First-principles data

| Crystal | Symmetry | Theory | Remark | Magnetic moment per formula unit [μB] |
|---|---|---|---|---|
| Ni8Al | I4/mmm | PBEsol | - | 2.87 |
| BaAcMgNbO6 | F-43m, No. 216 | r²SCAN | - | 0.00 |
| LaNiO2 | P4/mmm, No. 123 | r²SCAN | doubtful; other calculations of this phase find no net moment | 0.94 |
| Y2NiSb2 | P-4m2 | r2SCAN+rVV10 | - | 0.00 |
| La3ZrAs5 | P6_3/mcm, No. 193 | PBE | - | 0.00 |
| LaMoO4 | P2_1/c, No. 14 | r2SCAN+rVV10 | - | 0.00 |
| Zr3Ni2 | Cmmm | r²SCAN | - | 0.00 |
| Ba2ErTaO6 | I4/m, No. 87 | r2SCAN+rVV10 | 4f moments left out | 0.00 |
| Ir2OsO6 | Pnnm, No. 58 | r²SCAN | - | 0.00 |
| LaCu4Zn2 | Pnma | r2SCAN+rVV10 | - | 0.00 |
| RbNa2Pd3P2 | R-3m, No. 166 | r²SCAN | - | 0.00 |
| Ag3Au2In | P-3m1, No. 164 | r²SCAN | - | 0.00 |
| Y8GaAl7O24 | P-1, No. 2 | r²SCAN | - | 0.00 |
| Ni2Zn14Si17P31 | P2, No. 3 | r²SCAN | the magnetic order is undecided | 0.00 |
| BaTaSe3 | P6_3/mmc, No. 194 | r2SCAN+rVV10 | - | 0.00 |
| CrCoB | Pnma, No. 62 | r²SCAN | - | 0.00 |
| NaIO2F2 | Cmcm | r²SCAN | - | 0.00 |
| MnRh2S4 | Fd-3m, No. 227 | AM05+SOC | - | 0.00 |
| La2ScRuO6 | Fm-3m | LDA | - | 0.00 |
| Cs2Cd5S6 | Pm, No. 6 | r²SCAN | - | 0.00 |
| Nb3Tc2 | I4/mmm, No. 139 | r²SCAN | - | 0.00 |
| RbCuPuS3 | Cmcm, No. 63 | r2SCAN+rVV10 | - | 4.00 |
| YbTiGe | P4/nmm, No. 129 | r²SCAN | - | 1.30 |
| TaMnRh6 | P4/mmm, No. 123 | PBEsol | other calculations of this phase find no net moment | 2.90 |